Computed values

| compound | symmetry | theory | remark | result |
|---|---|---|---|---|
| Ca2Ba2P2Se | I4/mmm, tetragonal | r2SCAN with spin–orbit coupling | The undoped crystal's own electrons and holes change the coefficient by 10 μV/K or more up to 10¹⁸ per cm³ at 600 K and up to 10¹⁹ at 900 K, and the second set's often at heavier doping and lower temperature too. Those values, of which some even have their sign reversed, hang on the gap, and on giving electrons and holes the same relaxation time. r2SCAN usually makes a gap too narrow. HSE06 gives these bands a gap of 1.00 eV | ratio of a-axis electrical conductivity to relaxation time at 600 K without doping 0.010 ×10¹⁸ per Ω m s; ratio of a-axis electrical conductivity to relaxation time at 900 K without doping 0.16 ×10¹⁸ per Ω m s; σcc/τ at zero doping and T = 600 K 0.0082 ×10¹⁸ per Ω m s; σcc/τ at zero doping and T = 900 K 0.097 ×10¹⁸ per Ω m s |
| CaCuN | C2/c | r2SCAN shifted to the HSE06 gap | - | refractive index extrapolated to infinite wavelength 2.83; electronic dielectric constant 8.00; index of refraction at 589 nm 3.39; long-wavelength birefringence 0.462; birefringence Δn at 589 nm 0.336; direct absorption edge (α = 1 μm⁻¹) 1.51 eV |
| Ag14NiCo | Cmmm, orthorhombic | EAM (force field) | - | V/N 16.4 Å³/atom |
| Ag3Pd6Ta | P2_1/m, monoclinic | DFT (r2SCAN) | - | density of states at the Fermi level 0.39 per eV per atom |
| BaBiS2F | P4/nmm | r2SCAN+rVV10 | - | mean Bader charge on barium atoms 1.60 e; mean Bader charge on bismuth atoms 1.33 e; mean Bader charge on sulfur atoms -1.05 e; mean Bader charge on fluorine atoms -0.84 e |
| GaYO3 | C2/c, monoclinic | DFT (r2SCAN) | - | compression modulus 124 GPa |
| V4LiO10 | P2_1, monoclinic | r2SCAN+U | the magnetic order is undecided | magnetic moment 0.07 Bohr magnetons per atom |
| GaNbO4 | I-4 | DFT (PBEsol) | - | mass density 2.514 g cm⁻³; average nearest-neighbor distance 1.822 angstrom; a-axis length 5.959 angstrom; c-axis length 8.430 angstrom; avg. NN distance at the Nb site (4 neighbors) 1.832 angstrom |